Rb3Y3PuSe8 (R-3m) / r2SCAN+rVV10 / μ0M: 0.097 T
Th2Fe17 (R-3m) / r2SCAN / μ0M: 1.84 T / spin polarisation at the Fermi level: -45 % [observed: saturation moment per atom = 1.57 μB (Th2Zn17 type, 0 K)]
Sc6C3S (P21/m) / r2SCAN / μ0M: 0.060 T / spin polarisation at the Fermi level: -12 %
Ca4RhBi (C2/c) / r2SCAN / μ0M: 0.013 T / spin polarisation at the Fermi level: 2 %
ScMn3B2 (P6/mmm) / r2SCAN / μ0M: 1.05 T / spin polarisation at the Fermi level: -3 %
Ti4VIr5 (Pmmm) / r2SCAN / μ0M: 0.029 T / spin polarisation at the Fermi level: -14 %
Na2WF6 (P42/mnm) / r2SCAN+U / μ0M: 0.18 T
K2Co(C2O4)2·6H2O (P21/c) / r2SCAN+U+rVV10 / μ0M: 0.11 T
Ta6Fe5Ni (Immm) / r2SCAN / μ0M: 0.31 T / spin polarisation at the Fermi level: 54 %
CdCr2Se3S (Imm2) / r2SCAN / μ0M: 0.46 T
NbV2Se4S2 (P3m1) / r2SCAN+rVV10 / μ0M: 0.051 T / spin polarisation at the Fermi level: -70 %
NiRh4ZnAl2 (P4/mmm) / r2SCAN / μ0M: 0.25 T / spin polarisation at the Fermi level: -31 %
Fe3O4 (Imma) / r2SCAN+U / μ0M: 0.62 T [observed: Fe3O4 (inverse spinel, Fd-3m): saturation magnetisation = 0.608 T (290 K)]
BaPbNiF6 (P3) / r2SCAN+U / μ0M: 0.18 T
Co3RhAl4 (P4/mmm) / r2SCAN / μ0M: 0.033 T / spin polarisation at the Fermi level: 17 %
U2MnCo3Si4 (P-4m2) / r2SCAN / μ0M: 0.19 T / spin polarisation at the Fermi level: -7 %
Cs3Na2PuCl9 (P-3m1) / r2SCAN+U / μ0M: 0.097 T
Co3Si (I4/mcm) / r2SCAN / μ0M: 0.26 T / spin polarisation at the Fermi level: -46 %
Ti5Ir3 (P63/mcm) / r2SCAN / μ0M: 0.054 T / spin polarisation at the Fermi level: -4 %
FePd5Cu2 (Fmm2) / r2SCAN / μ0M: 0.46 T / spin polarisation at the Fermi level: -48 %
K6IrF12 (R-3) / r2SCAN / μ0M: 0.088 T / spin polarisation at the Fermi level: -100 %
FeCoAs (F-43m) / r2SCAN / μ0M: 1.13 T / spin polarisation at the Fermi level: 100 %
RbTcCl6 (R-3m) / r2SCAN+rVV10 / μ0M: 0.11 T / spin polarisation at the Fermi level: 100 %
NiB12H12 (C2/c) / r2SCAN+rVV10 / μ0M: 0.10 T